DFT results

[r²SCAN] BeIr2V (Fm-3m): cell volume = 200.2 Å³, number of formula units Z = 4, volume per atom = 12.51 Å³
[GFN1-xTB (tight binding)] rhombohedral tungsten(IV) sulfide: unit cell volume (hexagonal axes) = 152.5 Å³, number of atoms in the cell = 9, volume per atom = 16.95 Å³
[DFT-LDA] rock-salt hafnium(III) nitride (Fm-3m): unit cell volume = 89.13 Å³, number of formula units Z = 4
[DFT-LDA] PbPd3Te4 (Pmmm): cell volume (Z = 1) = 229.8 Å³, volume per atom = 28.72 Å³
[revPBE+D3] DyNiSb (F-43m): unit-cell volume (Z = 4) = 242.8 Å³
[GGA-PBEsol] Hf11N16Nb5 (I4mm): volume of the conventional unit cell (Z = 2) = 713.0 Å³, volume per atom = 11.14 Å³
[GGA-PBE] diplatinum silicide (Fm-3m): cell volume (12 atoms) = 189.1 Å³, volume per atom = 15.76 Å³
[MACE-MPA-0 (machine-learned potential)] GePbY (Pm): unit cell volume (6 atoms) = 152.3 Å³, volume per atom = 25.38 Å³
[GGA-PBEsol] YYbAl2O6 (P-3m1): conventional cell volume (Z = 1) = 114.3 Å³
[r²SCAN] Li2N2Th (P-3m1): volume of the conventional unit cell (5 atoms) = 65.00 Å³
[r²SCAN] AgSiTa3 (P4/mbm): cell volume (20 atoms) = 348.8 Å³
[r²SCAN+rVV10] AgFRaTe (P4/nmm): cell volume = 206.6 Å³, number of formula units Z = 2
[GGA-PBEsol] PbSSeSn (P2/m): conventional cell volume = 208.0 Å³, number of formula units Z = 2, volume per atom = 26.00 Å³
[r²SCAN] Al2Co2Ge (C2/m): cell volume (10 atoms) = 132.2 Å³
[GGA-PBEsol] As2CaNi2 (I4/mmm): volume of the unit cell = 160.4 Å³, number of atoms in the cell = 10, volume per atom = 16.04 Å³
[GGA-PBEsol] AlCu (Pm-3m): unit cell volume (2 atoms) = 25.69 Å³